Simulation summary

Compound  Space group  Case  Method  Average surface stress (fxx + fyy)/2 (positive in tension) [N/m]
NbO12Sc6 (0001) surface  R-3  terminated by 3 O, with 3 O and 3 Sc beneath  r2SCAN  2.7
scandium monogermanide (111) surface  Cmcm  Ge-terminated, with Sc beneath  r2SCAN  1.7
Fe2K9S7 (100) surface  P2_13  K-terminated, with KS beneath  r2SCAN+rVV10  0.3
BiO6Ru2 (0001) surface  P-31m  terminated by a half layer of Bi, with 3 O beneath  r2SCAN  -0.2
V5Ge3  P63/mcm  (10-11) surface, ending in half a plane of V over Ge, V, VGe, V, Ge, 2 V and Ge  r2SCAN  0.6
manganese aluminum (001) surface  Pmma  Mn-terminated, with 2 Al beneath  r2SCAN  0.5
NiPS  P213  (210) surface, ending in S (out of PS) over Ni, P (out of PS) and PS  r2SCAN  1.7
TiNiP  Pnma  (001) surface, ending in Ti over P  r2SCAN  3.9
stannite CZTSe (001) surface  -  terminated by a half layer of Cu, with 2 Se beneath  r2SCAN  0.1
Co8Zn  I4/mmm  (100) surface, ending in half a plane of Co2Zn over 3 Co  r2SCAN  1.9
NaNbO2F2  P21/c  (100) surface, ending in F over Na  r2SCAN  -0.2
Lu5O12Ru2 (11-1) surface  C2/m  Lu-terminated, with 2 O beneath  r2SCAN  2.0
rubidium hexaiodopalladate (111) surface  Fm-3m  RbI3-terminated, with Pd beneath  r2SCAN+rVV10  0.1
Mo3Pd2N  P4132  (110) surface, ending in 2 Mo over 2 Pd  r2SCAN  1.7
CoC8O4F4·4H2O (011) surface  P-1  F-terminated, with H beneath  r2SCAN+U+rVV10  0.5
FePd2 (103) surface  I4/mmm  FePd2-terminated, with FePd2 beneath  r2SCAN  1.7